Q: What does r²SCAN give for lithium manganese antimonide (LiMnSb) in P4₂22, No. 93?
A: The largest altermagnetic splitting is 0.24 eV, the mean altermagnetic splitting is 0.031 eV and the lead of the best altermagnetic order over the best other is 11.6 meV per magnetic atom.

Q: What does r²SCAN give for cerium gadolinium neptunium oxide (CeGd₂NpO₆) in Pm, No. 6?
A: The largest atomic moment is 6.83 μB, the magnetisation is 0.70 T and the lead of parallel spins over the best other order is -6 meV per magnetic atom.

Q: What does r²SCAN give for yttrium platinum silicide (Y₄Pt₃Si) in Pmn2₁, No. 31?
A: The root-mean-square Fermi velocity is 2.09 10⁵ m/s.

Q: What does r²SCAN give for lanthanum rhenium nitride (LaReN₃) in R3̄c, No. 167?
A: The density is 9.96 g/cm³, the cohesive energy is 6.11 eV/atom and the states at Fermi level is 0.21 per eV per atom.

Q: What does r2SCAN+U give for manganese fluoride (MnF₃) in P312, No. 149?
A: The density is 3.12 g/cm³ and the energy above competing phases is 123 meV/atom.
As measured, MnF3 (triclinic, distorted rhombohedral, P-1) has a density of 3.66 g/cm³ (powder, X-ray diffraction).

Q: What does r²SCAN give for Na₂BaPt intermetallic in Cmcm, No. 63?
A: The width of the hyperbolic range of photon energy is 0.00 eV, the chroma C* is 15, the lightness L* is 75, the redness a* is 3, the yellowness b* is 15 and the least plasma energy over polarisations is 1.86 eV.

Q: What does r2SCAN+rVV10 give for potassium cobalt titanium oxide (KCoTiO₄) in P2₁/m, No. 11?
A: The magnetic moment is 0.0 μB per atom.

Task: estimate the PBEsol result for the (010) surface plane of ordered Cd₀.₆Hg₀.₂Zn₀.₂Te in Cm, No. 8 (d_slab = 4.5 Å).
Answer: surface electron affinity 3.4 eV